Computed values

Q: What does r²SCAN+rVV10 give for In2CrTe4 (P-3m1)?
A: The cell volume per atom is 32.9 Å³ per atom.

Q: What does SevenNet-l3i5 (machine-learned potential) give for Rh2AgZn3 (Cmmm, no. 65)?
A: The lowest ω_opt(Γ) (< 0 if imaginary) is 64.83 cm-1.

Q: What does r²SCAN+rVV10 give for AsO2 (arsenic dioxide) (P-1, no. 2) (absolute temperature 300 K)?
A: The frequency at 50% cumulative lattice thermal conductivity is 50 cm-1 and the frequency at 90% cumulative lattice thermal conductivity is 169 cm-1.

Task: estimate the r²SCAN and PBEsol+U result for V4SiTe4S4 (F-43m, no. 216).
Answer: maximum longitudinal piezoelectric modulus e 0.03 C/m², maximum longitudinal piezoelectric coefficient d_33* 0.4 pC/N, largest piezoelectric shear constant d 0.8 pC/N, hydrostatic charge coefficient d_h (absolute value) 0.0 pC/N, longitudinal piezoelectric g constant maximised over direction 3.4 mV m/N and maximum thickness-mode electromechanical coupling coefficient k_t² 0.0 %

Task: estimate the r2SCAN result for Hf2GeP (P63/mmc).
Answer: average Hf Bader charge 1.67 e, average Ge Bader charge -1.50 e and average P Bader charge -1.84 e

Q: What does r²SCAN+U give for Ni2MnTi3(PO4)6 (R3) (at 300 K)?
A: The phonon thermal conductivity in the a direction inside one 100 nm grain is 1.9 W/(m·K), the lattice thermal conductivity along the b axis within a single 100 nm grain is 1.9 W/(m·K) and the intragranular κ_lat along the c axis (grain size 100 nm) is 1.6 W/(m·K).

Task: estimate the r2SCAN result for antiperovskite Fe3SnC (Pm-3m, no. 221).
Answer: imaginary part of the interband dielectric function at 0.5 eV 69, imaginary part of the interband dielectric function at 0.75 eV 34, imaginary part of the interband dielectric function at 1 eV 23, imaginary part of the interband dielectric function at 1.25 eV 21, imaginary part of the interband dielectric function at 1.5 eV 20 and imaginary part of the interband dielectric function at 2 eV 15

Q: What does r2SCAN give for MgCuAl (Fmmm)?
A: The electric field gradient V_zz at Mg is -1.35 ×10²¹ V/m², the magnesium electric field gradient (EFG) asymmetry parameter is 0.94, the absolute value of the nuclear quadrupole coupling constant of magnesium is 6.49 MHz, the highest nuclear quadrupole resonance frequency of magnesium is 1.73 MHz, the electric field gradient V_zz at Cu is -3.53 ×10²¹ V/m² and the copper electric field gradient (EFG) asymmetry parameter is 0.57.